Calculated properties

Calculations on ScGa2CrO6 [R3] with PBEsol yield a shear modulus (Hill average) of 85.45 GPa, a Young's modulus (Hill average) of 225.2 GPa, an elastic constant C11 of 343.7 GPa, an elastic constant C12 of 172.7 GPa, an elastic constant C13 of 135.4 GPa and an elastic constant C33 of 290.1 GPa. With r2SCAN, we obtain for Ga4TaNb3O16 [C2] (-3.6% uniaxial strain along [001], other dimensions held) (remark: doubtful) a hole mass (harmonic mean over directions) of 1.605 m_e. With r2SCAN, we obtain for NbO4Sn [Cm] an elastic constant (C44) of 36.5 GPa, an elastic constant (C55) of 65.8 GPa, an elastic constant (C66) of 57.6 GPa, an elastic constant (C15) of -8.3 GPa, an elastic constant (C25) of -10.9 GPa and an elastic constant (C35) of -10.4 GPa. With r2SCAN, we obtain for CsInO2 [I-42d] a quadrupole coupling size (In) of 107 MHz, a highest NQR line (In) of 17.8 MHz, a field gradient Vzz (O) of 8.28 ×10²¹ V/m², a field gradient's asymmetry (O) of 0.35, a quadrupole coupling size (O) of 5.13 MHz and a highest NQR line (O) of 1.50 MHz. Calculations on a neutral Cl-on-Tl antisite in TlO3Cl [R3m] (35-atom cell, from the pure elements) with HSE06 (remark: doubtful: it includes the strain energy of another functional's geometry) yield a defect formation energy of 4.81 eV. With HSE06, we obtain for KLiCrO4 [Cc] a calculated band gap of 4.39 eV. With r2SCAN+rVV10, we obtain for Br2Cs2I2Mg [I4/mmm] a field gradient Vzz (Cs) of -2.80 ×10²¹ V/m², a field gradient's asymmetry (Cs) of 0.00, a quadrupole coupling size (Cs) of 0.232 MHz, a highest NQR line (Cs) of 0.050 MHz, a field gradient Vzz (Mg) of -1.07 ×10²¹ V/m² and a field gradient's asymmetry (Mg) of 0.00. Calculations on V_Ac in AcFS [P4/nmm] with HSE06 (remark: further charges may be stable) yield a transition level below conduction band (+3/+1) of 2.26 eV, a transition level above valence band (+1/-1) of 1.32 eV, a transition level below conduction band (+1/-1) of 1.60 eV, a transition level above valence band (-1/-3) of 1.50 eV and a transition level below conduction band (-1/-3) of 1.42 eV. With r2SCAN, we obtain for AlAuPd [P-1] a nearest neighbours (Au–Al) of 2.57 Å and a nearest neighbours (Pd–Al) of 2.58 Å. With r2SCAN with spin–orbit coupling, we obtain for negative charge carriers (e⁻) in InLaO6Te [P-31c] a highest power factor over relaxation time (300 K) of 2.8 ×10¹⁰ W/(m K² s), a highest power factor over relaxation time (600 K) of 7.9 ×10¹⁰ W/(m K² s) and a highest power factor over relaxation time (900 K) of 13 ×10¹⁰ W/(m K² s). With r2SCAN, we obtain for RbSr2AsI2 [P-6m2] a net moment of 0.00 μB per atom. With r2SCAN+U, we obtain for Co2Cr3Mn3O16 [Cm] a states at the Fermi level per eV per atom of its element (Co 3d) of 0.19, a states at the Fermi level per eV per atom of its element (Mn 3d) of 0.066, a states at the Fermi level per eV per atom of its element (Cr 3d) of 0.84 and a states at the Fermi level per eV per atom of its element (O 2p) of 0.21. With r2SCAN+rVV10, we obtain for the 121Sb Mössbauer spectrum of Cs2RbGaSb2 [Ibam] an isomer shift against InSb (Sb) of 0.48 mm/s, a quadrupole coupling (Sb) of 11.62 mm/s, a field gradient Vzz (Sb) of -26.5 ×10²¹ V/m² and a field gradient's asymmetry (Sb) of 0.34. Calculations on Sc3SI4Br3 [P3m1] with r2SCAN yield a r2SCAN gap without the coupling of 1.96 eV. With PBEsol, we obtain for Cs2HgP2Rb2 [R-3m] a bulk modulus of 15 GPa. With r2SCAN, we obtain for CrLaOTe2 [Pnma] a density of 6.63 g/cm³, an energy above competing phases of 19 meV/atom and a cohesive energy of 4.82 eV/atom. With mBEEF, we obtain for MoPt2Al4 [R-3m] (on the lattice of CrPt2Al4) a density of states within about 0.4 eV of the Fermi level of 0.605 states/eV per atom. Calculations on BeEuGd2O5 [P21/c] with r2SCAN yield an electron mass (along b) of 4.1 m_e, an electron mass (along a) of 4.6 m_e and an electron mass (along c) of 12 m_e. Calculations on Cu3InO6 [Cmmm] with r2SCAN yield a largest atomic moment of 0.92 μB, a magnetisation of 0.00 T and a lead of parallel spins over the best other order of -49 meV per magnetic atom. Calculations on AlVO4 [C2221] with HSE06 yield an electronic permittivity of 2.37, a refractive index of 1.54, a birefringence of 0.000, a reflectance below the gap of 0.045 and an electronic polarisability of 9.33 Å³ per formula unit. With r2SCAN, we obtain for the Pt3Hf–amorphous ZrO2 interface (remark: a learned potential made the glass) a work function of the parted electrode of 4.46 eV and a unrelaxed work of separation of 2.14 J/m². Calculations on Ge14Si17Zn [Pm] with r2SCAN yield a field gradient Vzz (Zn) of -5.95 ×10²¹ V/m², a field gradient's asymmetry (Zn) of 0.97, a quadrupole coupling size (Zn) of 17.5 MHz and a highest NQR line (Zn) of 4.66 MHz. Calculations on GaMgZn2 [P4/mmm] with r2SCAN yield a shear modulus of 26.0 GPa, a Young's modulus of 69.3 GPa, a Poisson ratio of 0.33, a density of 5.75 g/cm³, a hydrostatic bulk modulus of 68.2 GPa and a universal anisotropy index of 0.77. Calculations on Ag2AlBa [P63/mmc] with r2SCAN yield an interband ε2 (0.5 eV) of 30, an interband ε2 (0.75 eV) of 27, an interband ε2 (1 eV) of 21, an interband ε2 (1.25 eV) of 14, an interband ε2 (1.5 eV) of 11 and an interband ε2 (2 eV) of 8.8.